crystal, space group, functional, remark, result
InBiSb, P63/mmc, DFT (r2SCAN), -, unit cell volume (Z = 2) 177.9 Å³
MnPtCoSn, No. 216, DFT (r2SCAN), -, unit cell volume (16 atoms) 245.8 Å³
Mg₄CuSe₅, No. 71, DFT (r2SCAN), -, unit cell volume (20 atoms) 394.7 Å³; volume per atom 19.74 Å³
rock-salt lead selenide, -, DFT (PBEsol), -, unit cell volume (8 atoms) 226.7 Å³
ZrNbFe₃Co, No. 160, PET-OMat-S (machine-learned potential), -, "unit cell volume (hexagonal axes, Z = 3) 245.9 Å³"
W₂PtCo₂Si₄, No. 156, DFT (PBEsol), -, unit cell volume 129.9 Å³; number of atoms in the cell 9
BaPd2PSb, P4mm, DFT (PBE), -, unit cell volume 118.9 Å³; number of formula units Z 1
HgNpSnCl₆, No. 149, r²SCAN+rVV10, -, unit cell volume (Z = 1) 327.9 Å³
TiNiSi4, R-3m, DFT (PBEsol), -, "unit cell volume (hexagonal axes, Z = 3) 260.2 Å³; volume per atom 14.45 Å³"
Mo6RhNi, Pm-3, MS1, -, unit cell volume (8 atoms) 117.7 Å³
Ni₇Zn, No. 225, hybrid DFT (HSE06), -, unit cell volume (32 atoms) 362.3 Å³; volume per atom 11.32 Å³
La₂SbTe, No. 67, DFT (LDA), -, unit cell volume 1046 Å³; number of formula units Z 8
WVTe₄, No. 8, r²SCAN+rVV10, -, unit cell volume (Z = 2) 299.0 Å³; volume per atom 24.92 Å³
Cs4Sn3PbSb4, P3m1, SevenNet-0 (machine-learned potential), -, unit cell volume (12 atoms) 521.5 Å³
Fe₂Nb₄O₁₃, No. 12, DFT (r2SCAN), -, unit cell volume (38 atoms) 501.6 Å³
GaAlAs₂, No. 156, SevenNet-l3i5+D3(BJ) (machine-learned potential), -, unit cell volume 91.46 Å³; number of formula units Z 1
BeHF, I212121, PET-MAD-S 1.6 (machine-learned potential), -, unit cell volume (Z = 4) 126.5 Å³; volume per atom 10.54 Å³
SrTaNb₂O₆, No. 38, DFT (PBEsol), -, unit cell volume (20 atoms) 250.7 Å³
Ti₃SnO₈, No. 12, DFT (LDA), -, unit cell volume 253.6 Å³; number of formula units Z 2; volume per atom 10.57 Å³
CsBi2F7, Pmmn, DFT (r2SCAN), -, unit cell volume 384.4 Å³; number of formula units Z 2; volume per atom 19.22 Å³
barium tungstate (BaWO₄), No. 141, DFT (PBE), -, unit cell volume (24 atoms) 475.0 Å³
Hf₂SeBr₂, No. 194, r²SCAN+D4, -, unit cell volume 226.3 Å³; number of formula units Z 2
Ba₂LaNbO₆, No. 12, PBE+D3(BJ), -, unit cell volume 322.0 Å³; number of atoms in the cell 20; volume per atom 16.10 Å³
Hf₂Zr₈CuAu, No. 139, DFT (r2SCAN), -, unit cell volume (Z = 2) 519.7 Å³
LaPtGe, No. 109, DFT (r2SCAN), -, unit cell volume 276.7 Å³; number of formula units Z 4; volume per atom 23.06 Å³
InVO₃, No. 9, r²SCAN+U, -, unit cell volume (20 atoms) 226.8 Å³
Zr₁₀Ni₄Pt₆In₆Sb₃Te, No. 1, DFT (r2SCAN), -, unit cell volume (Z = 1) 622.2 Å³; volume per atom 20.74 Å³
Ba₃Sc₄O₉, No. 148, DFT (r2SCAN), -, unit cell volume (hexagonal axes) 691.3 Å³; number of atoms in the cell 48
SnSeTe, No. 12, DFT (PBEsol), -, unit cell volume 328.6 Å³; number of formula units Z 4
Pt₆Cu₅Sb, No. 71, DFT (r2SCAN), -, unit cell volume (24 atoms) 339.7 Å³; volume per atom 14.16 Å³
Cs₂Hg(NO₃)₂, No. 12, DFT (r2SCAN), -, unit cell volume (22 atoms) 465.3 Å³
cesium tin iodide (CsSnI₃), No. 62, r²SCAN+D4, it relaxed far from the starting structure, unit cell volume (20 atoms) 928.2 Å³